DFT results

We ran G₀W₀@r²SCAN on LiHfS₂ (No. 160) and found that its G0W0/r2SCAN relative band narrowing at EF is 1 %, its occupied bandwidth from G₀W₀ on top of r²SCAN is 1.14 eV and its Fermi-level renormalisation factor Z from single-shot GW on r²SCAN is 0.672.